Calculated properties

[r²SCAN] La2Y3Pd2 (100) (space group C2/m, no. 12), Y termination above LaPd: vacuum work function = 3.13 eV
[AM05] LaRhAsO (100) (space group P4/nmm, no. 129), 6.1 Å slab: vacuum work function = 3.22 eV
[PBEsol] MnCu2In (110) (space group Fm-3m, no. 225), 8.6 Å slab: vacuum work function = 4.44 eV
[r²SCAN] SmPt2Si2 (101) (space group P4/nmm, no. 129), PtSi termination above PtSi and PtSi: vacuum work function = 4.98 eV
[BEEF-vdW] ordered Sr1.5Ca0.5Zn, (110) surface slab, ~8 Å thick, outermost Ca replaced by Ba: vacuum work function = 2.81 eV
[r²SCAN] Ag5Cu (010) (space group Amm2, no. 38), 4.2 Å slab: vacuum work function = 4.26 eV
[HSE06] In4Sn (101) (space group P4/nbm, no. 125), 9.2 Å slab: vacuum work function = 4.00 eV
[PBEsol] LaAu (001) (space group Pnma, no. 62), 11.8 Å slab: vacuum work function = 2.84 eV
[r²SCAN] NdNi4Cd (space group F-43m), (311) surface, ending in half a plane of Ni over Cd: vacuum work function = 4.05 eV
[r²SCAN] CuInTiS4 (space group Imma), (001) surface, ending in 2 S over 2 In: vacuum work function = 5.70 eV
[r²SCAN] Mn2Pt2Al (space group I4/mmm), (110) surface: vacuum work function = 4.45 eV
[r²SCAN] ErZnAl (10-10) (space group P6_3/mmc, no. 194), a half-occupied layer of Er termination above ZnAl: vacuum work function = 3.26 eV
[r²SCAN] NbCoIrZn (110) (space group F-43m, no. 216), NbCoIrZn termination above NbCoIrZn: vacuum work function = 4.62 eV
[r²SCAN] Ti4C3N (210) (space group Pm-3m, no. 221), Ti2CN termination above Ti2C2: vacuum work function = 3.41 eV
[r²SCAN] Rh2ZnGe (111) (space group Fm-3m, no. 225), Rh termination above Ge: vacuum work function = 4.61 eV
[optB86b-vdW] MgB4 (001) (space group Pnma, no. 62), 7.4 Å slab: vacuum work function = 3.90 eV